When TbAsS in Pnma, orthorhombic is calculated with DFT-r2SCAN, the cell volume V (Z = 4) is 251.3 Å³.
When Li$_{4}$Zn$_{2}$SiGeO$_{8}$ in Pm, monoclinic is calculated with vdW-DF, the cell volume V is 180.5 Å³ and the number of formula units Z is 1.